DFT results

We ran r2SCAN on ordered Ti0.5Zr0.5C in R-3m and found that its volume of the unit cell (hexagonal axes) is 139.4 Å³ and its number of atoms in the cell is 12.
When MoCo2 in Fd-3m is calculated with MACE-MPA-0 (machine-learned potential), the volume of the unit cell (Z = 8) is 288.8 Å³ and the volume per atom is 12.03 Å³.
We ran r2SCAN+rVV10 on BaGeP2S6 in Pc and found that its volume of the unit cell is 490.2 Å³ and its number of formula units Z is 2.
We ran r2SCAN on CaSn(CO3)2 in P2_1/c and found that its volume of the unit cell (Z = 4) is 490.4 Å³.
We ran MACE-MPA-0 (machine-learned potential) on Ba4BiCl5 in Immm and found that its volume of the unit cell (20 atoms) is 790.4 Å³.
When Al3P2As in P3m1 is calculated with PBE, the volume of the unit cell (6 atoms) is 130.3 Å³.
We ran HSE06 on TlSbF4 in P2_1/m and found that its volume of the unit cell is 252.0 Å³ and its number of formula units Z is 2.
When ZrTaV4 in F-43m is calculated with WC, the volume of the unit cell (Z = 4) is 369.3 Å³.
We ran r2SCAN on Ho2Au2In in P4/mbm and found that its volume of the unit cell (Z = 2) is 228.6 Å³.
When KVBr3 in Imma is calculated with r2SCAN+U+rVV10, the volume of the unit cell (Z = 4) is 563.2 Å³ and the volume per atom is 28.16 Å³.
We ran LDA on In3AlAs3Sb in Pmm2 and found that its volume of the unit cell is 221.6 Å³ and its number of formula units Z is 1.
When CoNi4Si10 in R-3m is calculated with LDA, the volume of the unit cell (hexagonal axes) is 570.0 Å³, the number of formula units Z is 3 and the volume per atom is 12.67 Å³.
We ran r2SCAN+rVV10 on Cd2InBi5 in Cm and found that its volume of the unit cell (16 atoms) is 486.2 Å³ and its volume per atom is 30.39 Å³.
We ran rev-vdW-DF2 on Ti3S2Se2Te2 in P3m1 and found that its volume of the unit cell is 201.8 Å³, its number of atoms in the cell is 9 and its volume per atom is 22.42 Å³.
We ran r2SCAN on Ba2OTe in P4/nmm and found that its volume of the unit cell is 258.8 Å³, its number of atoms in the cell is 8 and its volume per atom is 32.35 Å³.
When ZnSiP2 in P-4m2 is calculated with r2SCAN, the volume of the unit cell is 75.48 Å³ and the number of atoms in the cell is 4.
We ran r2SCAN+U on Sr3MgCoO6 in R-3c and found that its volume of the unit cell (hexagonal axes) is 846.8 Å³ and its number of formula units Z is 6.
We ran r2SCAN on Ag2SnPbBr6 in Cm and found that its volume of the unit cell (20 atoms) is 736.9 Å³ and its volume per atom is 36.84 Å³.
When MoPt2-type VPt2 is calculated with r2SCAN, the volume of the unit cell is 87.30 Å³ and the number of atoms in the cell is 6.
We ran r2SCAN+rVV10 on NiCu2Zn in P4/mmm and found that its volume of the unit cell (4 atoms) is 45.46 Å³.
When CsScCdCl6 in P312 is calculated with LDA, the volume of the unit cell is 276.1 Å³ and the number of formula units Z is 1.
When bcc Pt is calculated with MACE-MPA-0 (machine-learned potential), the volume of the unit cell is 32.15 Å³ and the number of atoms in the cell is 2.
We ran PBEsol on CoCuCr4O8 in F-43m (remark: not the ground state; doubtful) and found that its volume of the unit cell is 554.2 Å³ and its number of formula units Z is 4.
When BaCaZr2O6 in P4/mmm is calculated with PBEsol, the volume of the unit cell is 142.4 Å³, the number of formula units Z is 1 and the volume per atom is 14.24 Å³.
We ran r2SCAN on Mg2Ge2SbPAs2 in P1 and found that its volume of the unit cell is 406.9 Å³ and its number of formula units Z is 2.
We ran LDA on Rb2NaInF6 in I4/m and found that its volume of the unit cell is 300.3 Å³, its number of formula units Z is 2 and its volume per atom is 15.01 Å³.
We ran r2SCAN on ordered In0.25Ga0.25Al0.5Sb0.75As0.25 in Cm and found that its volume of the unit cell is 463.5 Å³ and its number of atoms in the cell is 16.
We ran r2SCAN on RbYO2 in R-3m and found that its volume of the unit cell (hexagonal axes, 12 atoms) is 205.0 Å³ and its volume per atom is 17.08 Å³.
We ran r2SCAN+rVV10 on Na2SnSe2S in Cc and found that its volume of the unit cell (24 atoms) is 620.2 Å³ and its volume per atom is 25.84 Å³.
We ran r2SCAN+rVV10 on Mg2SnPBr3 in P-3m1 and found that its volume of the unit cell is 350.1 Å³ and its number of atoms in the cell is 14.
When NaF2 in C2/m is calculated with PBEsol+D3, the volume of the unit cell (Z = 4) is 151.4 Å³.
When AuGe(PO4)2 in C2/m is calculated with r2SCAN, the volume of the unit cell (Z = 2) is 288.7 Å³ and the volume per atom is 12.03 Å³.